[DFT (r2SCAN)] Lu2Si2O7 [C2/m], Lu 4d core level, reference: lutetium, in space group 194: ΔBE = -1.19 eV, core-level shift excluding final-state screening = -3.68 eV, screening contribution to the core-level shift = 2.49 eV
[DFT (r2SCAN)] Sm₂SiO₄Se [Pbcm, No. 57], XPS Sm 3d signal, reference: fcc samarium, in space group 225: ΔBE = 1.81 eV, core-level shift excluding final-state screening = -0.23 eV, screening contribution to the core-level shift = 2.04 eV
[DFT (r2SCAN)] CaTiF₆ (calcium hexafluorotitanate) [Fm3̄m, No. 225], XPS F 1s signal, reference: LiF, in space group 225: ΔBE = -0.38 eV, core-level shift excluding final-state screening = 0.38 eV, screening contribution to the core-level shift = -0.76 eV
[DFT (r2SCAN)] KHoBeF6 [P21/m], F 1s core level, reference: LiF, in space group 225: ΔBE = 0.00 eV, core-level shift excluding final-state screening = 0.28 eV, screening contribution to the core-level shift = -0.29 eV
[DFT (r2SCAN)] Ba₅Ge₃F [I4/mcm, No. 140], XPS F 1s signal, reference: LiF, in space group 225: ΔBE = 3.55 eV, core-level shift excluding final-state screening = 5.86 eV, screening contribution to the core-level shift = -2.31 eV